Computed values

According to r²SCAN+U, rhombohedral GaAl$_2$VO$_6$ [R3, rhombohedral] has a V$_{zz}$(Ga) of 2.95 ×10²¹ V/m², an EFG asymmetry parameter η at the Ga site of 0.00, a size of the Ga NMR quadrupolar coupling C$_Q$ of 12.2 MHz, a highest Ga NQR frequency of 6.09 MHz, a V$_{zz}$(V) of 9.50 ×10²¹ V/m² and an EFG asymmetry parameter η at the V site of 0.01.

At the DFT-r2SCAN level, orthorhombic Sn$_3$SbF$_9$ [Pbcm, orthorhombic] (remark: without LO-TO splitting) shows a highest-frequency Γ mode without LO–TO splitting of 568 1/cm.

At the vdW-DF3-opt2 level, tetragonal Hf$_4$FePt (101) [P4/mcc, tetragonal] (4.2 Å film) (remark: doubtful: it includes the strain energy of another functional's geometry) shows a surface energy per unit area of 2.03 J/m^2.

According to DFT-r2SCAN, cubic Eu$_3$Ir$_4$Ge$_4$ [I$\bar{4}$3m, cubic] has a size of the Ge NMR quadrupolar coupling C$_Q$ of 57.1 MHz and a highest Ge NQR frequency of 9.52 MHz.

At the r²SCAN+DMFT at 600 K with a fixed double counting level, Mn2AsTe [P-6m2] (double counting: fixed, bands: r2scan, kelvin: 600) shows a relative change in ρ at one-tenth of the assumed scattering rate of 2 %, a S²σ (paramagnetic, DMFT, T = 600 K) of 0.0 μW/(cm K²) and an electronic thermal conductivity κ$_e$ in the paramagnetic state at 600 K from DMFT of 6.7 W/mK.

According to DFT-r2SCAN, triclinic Li$_2$CuW$_2$O$_8$ (101) [P$\bar{1}$, triclinic] (Li termination above O and O) has a surface energy per unit area of 0.64 J/m^2.

At the DFT-r2SCAN level, Ho5Ge3C [P63/mcm] shows an average interband ε₂ between 800 and 2500 nm of 22.

At the r²SCAN with HSE06 band edges level, Os on GaP(001) (remark: this method failed a lab check: a barrier's change between two contacts on one III–V crystal; this method failed a lab check: a barrier's change between two nitrides or other such compounds on Si or Ge) shows a barrier height Φ$_{Bn}$ of 0.994 eV and a barrier height Φ$_{Bp}$ of 1.24 eV.

At the DFT-r2SCAN level, orthorhombic In$_3$AsS$_2$ [Immm, orthorhombic] shows a resistivity–mean free path product along the worst axis of 25.5 ×10⁻¹⁶ Ω m².

At the DFT-r2SCAN level, K3B6O10Br [R3m] shows an rms thermal displacement of Br atoms parallel to c at 298 K of 0.156 Å and a √⟨u_⊥c²⟩ of Br at 298 K of 0.134 Å.

According to OFR2, monoclinic Mo$_2$Cr$_2$C$_3$ [C2/m, monoclinic] has an atomic volume of 10.5 Å^3/atom.

At the DFT-r2SCAN level, tetragonal CuHg$_2$BS$_4$ [I$\bar{4}$, tetragonal] shows a conduction-band effective mass of 0.10 m_0.

According to optB88-vdW, tetragonal SrLi$_4$Ge$_3$ [P4/mmm, tetragonal] has an atomic volume of 21.1 Å^3/atom.

According to PBE0, monoclinic TlHSe [Pm, monoclinic] has a theoretical lowest direct band-gap energy E$_{dir}$ of 2.135 eV.

According to r²SCAN + SOC, conduction electrons in trigonal MgCdS$_2$ [P3m1, trigonal] has a Seebeck coefficient at 300 K and a carrier concentration of 1e+18 cm⁻³ of -303 uV/K, a Seebeck coefficient at 300 K and a carrier concentration of 1e+19 cm⁻³ of -128 uV/K and a Seebeck coefficient at 300 K and a carrier concentration of 1e+20 cm⁻³ of -34 uV/K.

According to r²SCAN+U+rVV10, MnFeI6 [C2/m] has a Mn-projected spin moment magnitude from a calculation with spin-orbit coupling of 4.39 μ_B, a Fe-projected spin moment magnitude from a calculation with spin-orbit coupling of 3.84 μ_B and an I-projected spin moment magnitude from a calculation with spin-orbit coupling of 0.12 μ_B.

According to DFT-r2SCAN, Pd [Fm-3m] (-0.75% biaxial strain in the (111) plane) has a unit-cell edge length a of 3.906 Å, a D$_{calc}$ of 11.87 g/cm3, a ⟨d$_{NN}$⟩ of 2.747 Å, a d$_{min}$(Pd–first shell) of 2.747 Å, a longest Pd–X distance (X = first-shell neighbor) of 2.776 Å and a strain component in the direction normal to (111) of 0.847 %. In experiments on unstrained Pd (Fm-3m), a = 3.88 Å and the density is 12.02 g/cm³ (at STP).

At the r²SCAN+rVV10 level, triclinic HfSe$_4$Br$_2$Cl$_4$ [P$\bar{1}$, triclinic] shows a V$_{zz}$(Hf) of -20.2 ×10²¹ V/m², an EFG asymmetry parameter η at the Hf site of 0.81, a size of the Hf NMR quadrupolar coupling C$_Q$ of 1644 MHz, a highest Hf NQR frequency of 327 MHz, a V$_{zz}$(Br) of 12.4 ×10²¹ V/m² and an EFG asymmetry parameter η at the Br site of 0.95.

According to r²SCAN+rVV10, triclinic C$_{12}$H$_{20}$N$_2$O$_5$ [P$\bar{1}$, triclinic] has a theoretical direct band gap of 1.70 eV.

At the DFT-r2SCAN level, tetragonal Pd$_5$Pt$_4$Ag [P4/mmm, tetragonal] shows a logarithmic volume derivative of the magnetic moment of 8.18 and a bulk modulus B of 199 GPa.

At the optB86b-vdW level, ZrOs2Sn [Fm-3m] (remark: without LO-TO splitting) shows a highest-frequency Γ mode without LO–TO splitting of 200 1/cm.

According to r²SCAN+rVV10, KHg2Br5 [P21/m] has a V$_{zz}$(K) of 0.71 ×10²¹ V/m², an EFG asymmetry parameter η at the K site of 0.17, a size of the K NMR quadrupolar coupling C$_Q$ of 1.04 MHz and a highest K NQR frequency of 0.520 MHz.

At the DFT-r2SCAN level, cubic La$_4$Pt$_6$O$_{19}$ [I23, cubic] shows an E$_f$ of -1.78 eV per atom.

At the a dielectric-dependent hybrid + SOC level, the AgNbO$_3$/CaHfO$_3$ heterojunction, coherently strained to (001)-oriented CaHfO$_3$ shows a hole barrier from AgNbO$_3$ into CaHfO$_3$ of 1.21 eV, a theoretical band gap E$_g$ of AgNbO$_3$ of 2.25 eV and a theoretical band gap E$_g$ of CaHfO$_3$ of 6.70 eV.

At the HSE06 + SOC level, orthorhombic ZnP [Pbca, orthorhombic] shows a σ/τ (undoped, 900 K) of 0.0021 ×10¹⁸ per Ω m s.

According to DFT-r2SCAN, Mg5Zn4Sn [P4/mmm] has a Zn 3d PDOS at E$_F$ (states/eV/Zn atom) of 0.006, a Sn 5s PDOS at E$_F$ (states/eV/Sn atom) of 0.098 and a Sn 5p PDOS at E$_F$ (states/eV/Sn atom) of 0.46.

At the DFT-r2SCAN level, Mo2Zn9Ga3 [P-3m1] shows a total e–ph coupling constant of 0.37, a relative contribution of the three lowest phonon branches to λ of 13 %, a superconducting transition temperature of 0.14 K, an anisotropic T$_c$ of 0.18 K, a critical temperature T$_c$ estimated with McMillan's equation of 0.16 K and a Tc (Allen-Dynes) of 0.17 K.

According to DFT-r2SCAN, rhombohedral Sc$_4$Mg$_3$In [R$\bar{3}$m, rhombohedral] has a shear modulus of elasticity of 35.7 GPa, a Young's modulus of elasticity of 88.7 GPa, a Poisson's ratio of 0.24, a D$_{calc}$ of 3.34 g/cm3, a bulk modulus B of 57.7 GPa and a universal anisotropy of 3.4.

At the PET-OMAD-S (machine-learned potential) level, KAgC2N2 [R-3m] (-3% uniaxial strain along [1-100]) shows a strain energy per atom of 0.714 meV atom⁻¹ and a stress along the uniaxial loading direction (positive for tension) of -0.275 GPa.

At the DFT-r2SCAN level, monoclinic Sc$_2$TaNbC$_4$ [P2/m, monoclinic] (remark: metallic, and in good metals electrons carry most of the heat) shows a B/G of 1.32, a longitudinal sound velocity v$_L$ of 8.13 km s⁻¹, a transverse elastic wave velocity v$_t$ of 4.99 km s⁻¹, an average sound velocity of 5.51 km s⁻¹, a Debye temperature θ$_D$ of 722 K and a glass limit of κ$_{lat}$ of 2.0 W/mK.

At the DFT-r2SCAN level, BaZnSnSe4 [P4mm] shows an atomic volume of 27.6 Å^3/atom.

At the r²SCAN+rVV10 level, monoclinic ScAlCl$_6$ [C2, monoclinic] shows a m$_e$* along b of 4.4 m_0, an electron effective mass m$_e$* at 4° from a of 4.5 m_0 and an electron effective mass at 4° from the normal to the ab plane of 22 m_0.